| Crystal | Symmetry | System | Theory | Remark | Result |
|---|---|---|---|---|---|
| melt-quenched amorphous Al₄₀O₆₀ | - | zirconium-for-aluminum substitution, mean value for the sites sampled | hybrid DFT (HSE06) | this method missed its lab check; a learned potential made the glass | vertical (Franck–Condon) 0 → +1 transition level above the VBM 3.16 eV; unrelaxed charge transition level, energy below E_CBM, 0 → +1 in the 0 geometry 2.30 eV; vertical (Franck–Condon) -1 → 0 transition level above the VBM 3.07 eV; unrelaxed charge transition level, energy below E_CBM, -1 → 0 in the -1 geometry 2.39 eV |
| Sr₆CdSn(BO₃)₆ | R3̄ | - | DFT (r2SCAN) | - | E(VB) − E(VB−1) 0.00 eV |
| Y₅IrRhIn₄ | Pbam | configurationally random alloy | DFT (r2SCAN) | - | V/N 24.1 Å³/atom |
| orthorhombic CrVO₄ (112) surface | Cmcm | - | the study of adsorption in HSE06 (starting from r²SCAN's structures) | - | HSE06 adsorption energy of H -1.07 eV |
| MgHf₂Ga₂ | P4/mbm | - | DFT (r2SCAN) | - | volume-normalized absorption cross section of a small nanosphere in water (400–700 nm) 15 μm²/μm³; volume-normalized absorption cross section of a small nanosphere in water (700–1350 nm) 4.0 μm²/μm³ |
| V₁₀Ga₆C | P3̄1m | - | DFT (r2SCAN) | - | logarithmic derivative of the magnetic moment with respect to volume 6.10; bulk modulus −V(∂P/∂V) 161 GPa |
| LuPa₂O₆ | Immm | - | DFT (r2SCAN) | - | DOS at EF 0.33 per eV per atom |
| Li₂SrSiTe₄ | I4̄2m | - | r²SCAN+rVV10 | - | average partial charge on lithium by Bader partitioning 0.88 e; average partial charge on strontium by Bader partitioning 1.52 e; average partial charge on silicon by Bader partitioning 0.96 e; average partial charge on tellurium by Bader partitioning -1.06 e |